DFT results

Crystal & Space group & Method & Remark & Result \\
\hline
rock salt ZrN & Fm-3m, No. 225 & RPBE & - & cell volume (8 atoms) 98.98 Å³ \\
PdAu6AgIn2 & P3m1 & DFT (PBE) & - & cell volume (10 atoms) 206.8 Å³ \\
rhombohedral SnPbS2 & R-3m, No. 166 & DFT (PBEsol) & - & cell volume (hexagonal axes, Z = 3) 296.0 Å³ \\
orthorhombic IrRuNb2O8 & Imm2, No. 44 & TM & - & cell volume 272.8 Å³; number of atoms in the cell 24; volume per atom 11.37 Å³ \\
RbW & Pm-3m & DFT (PBEsol) & - & cell volume 47.08 Å³; number of formula units Z 1; volume per atom 23.54 Å³ \\
MoRu2Co3 & P3m1 & MACE-MPA-0 (machine-learned potential) & - & cell volume (Z = 1) 77.11 Å³ \\
tetragonal Cd2Ag4Sr & I4/mmm, No. 139 & r2SCAN meta-GGA & - & cell volume 298.6 Å³; number of atoms in the cell 14 \\
ZrTa2W3 & P4/mmm & HSE03 & - & cell volume (Z = 1) 104.3 Å³; volume per atom 17.39 Å³ \\
TaRh2 & P21/m & r2SCAN+D3(BJ)-ATM & - & cell volume (6 atoms) 89.36 Å³; volume per atom 14.89 Å³ \\
Ti2CN & Pmm2 & PET-OMat-S (machine-learned potential) & - & cell volume (4 atoms) 41.12 Å³ \\
monoclinic In2CdSe2Te2 & C2, No. 5 & DFT (PBE) & - & cell volume (Z = 2) 470.2 Å³ \\
CsNbO2F2 & Pc & DFT (PBEsol) & - & cell volume (Z = 2) 201.5 Å³ \\
monoclinic Ba3Li4Si2N6 & C2/m, No. 12 & r2SCAN meta-GGA & - & cell volume 402.6 Å³; number of formula units Z 2 \\
zinc-blende ZnS & F-43m & SCAN+rVV10 & - & cell volume 153.9 Å³; number of atoms in the cell 8; volume per atom 19.24 Å³ \\
Cs2HgSn3S8 & P212121 & r2SCAN meta-GGA & - & cell volume (56 atoms) 1799 Å³ \\
rhombohedral Al4NiYGe2 & R-3m, No. 166 & DFT (PBEsol) & - & cell volume (hexagonal axes) 436.6 Å³; number of atoms in the cell 24 \\
Na2CdSiSeTe3 & Cm & r2SCAN meta-GGA & - & cell volume 498.6 Å³; number of formula units Z 2 \\
marcasite FeS2 & - & DFT (PBEsol) & - & cell volume 78.65 Å³; number of atoms in the cell 6 \\
hexagonal In2AuIrMg4 & P-6m2, No. 187 & MACE-MPA-0 (machine-learned potential) & - & cell volume (Z = 1) 163.9 Å³ \\
monoclinic Ag2Ca3Ba2 & C2/m, No. 12 & PET-MAD-S 1.6 (machine-learned potential) & doubtful: it relaxed to a cell whose proportions differ from the given one's by over 8% & cell volume (14 atoms) 529.4 Å³; volume per atom 37.81 Å³ \\
CdF2 & P42/mnm & SevenNet-0 (machine-learned potential) & - & cell volume 96.26 Å³; number of atoms in the cell 6 \\
monoclinic NbCr2Y4SbO14 & C2/m, No. 12 & r2SCAN+U & - & cell volume 529.3 Å³; number of atoms in the cell 44 \\
cubic GaZn4Mg & F-43m, No. 216 & r2SCAN meta-GGA & - & cell volume (24 atoms) 386.2 Å³ \\
orthorhombic Fe4V9B2 & Cmmm, No. 65 & r2SCAN meta-GGA & - & cell volume 352.8 Å³; number of atoms in the cell 30 \\
orthorhombic Ni4TiZr2Si4 & Imm2, No. 44 & PET-OMat-S (machine-learned potential) & - & cell volume (22 atoms) 305.6 Å³; volume per atom 13.89 Å³ \\
tetragonal Zn2Au2K & I4/mmm, No. 139 & r2SCAN meta-GGA & - & cell volume 219.0 Å³; number of formula units Z 2; volume per atom 21.90 Å³ \\
full-Heusler VRu2Si & - & vdW-DF3-opt2 & - & cell volume 205.6 Å³; number of atoms in the cell 16; volume per atom 12.85 Å³ \\
rhombohedral Al2PSb & R3m, No. 160 & DFT (PBEsol) & - & cell volume (hexagonal axes) 589.5 Å³; number of formula units Z 6 \\
trigonal SnMgN2 & P3m1, No. 156 & PET-OMAD-S (machine-learned potential) & - & cell volume 56.17 Å³; number of atoms in the cell 4 \\
RbCd(SCN)3 & P21/c & r2SCAN meta-GGA & - & cell volume 972.4 Å³; number of atoms in the cell 44; volume per atom 22.10 Å³ \\
SiGe3 & R3m & DFT (PBE) & - & cell volume (hexagonal axes) 275.8 Å³; number of formula units Z 3 \\
tetragonal BePt & P4/mmm, No. 123 & r2SCAN meta-GGA & - & cell volume 22.74 Å³; number of formula units Z 1 \\